Simulation summary

r2SCAN+rVV10 run on Pb4SeBr6 [No. 44] finished: unit-cell volume = 673.4 Å³, number of atoms in the cell = 22
MACE-MPA-0 (machine-learned potential) run on BaCaAg2Sn2 [No. 5] finished: unit cell volume = 338.3 Å³, number of formula units Z = 2, volume per atom = 28.19 Å³
r2SCAN+rVV10 run on FrAgPuSe3 [Cmcm] finished: cell volume (Z = 4) = 735.1 Å³
HSE06 hybrid DFT run on Ca4Bi6O13 [No. 38] finished: unit cell volume (Z = 2) = 753.0 Å³
r2SCAN meta-GGA run on La2Mo5N9 [P4/mmm] finished: unit-cell volume = 197.0 Å³, number of atoms in the cell = 16, volume per atom = 12.31 Å³
r2SCAN+D3(BJ)-ATM run on Nb4CN3 [No. 164] finished: unit-cell volume (8 atoms) = 87.86 Å³
PET-OMAD-S (machine-learned potential) run on Ga2NP [No. 31] finished: conventional cell volume = 121.9 Å³, number of formula units Z = 2, volume per atom = 15.23 Å³
DFT (PBEsol) run on YZn [No. 166] finished: unit cell volume (hexagonal axes) = 144.7 Å³, number of atoms in the cell = 6, volume per atom = 24.11 Å³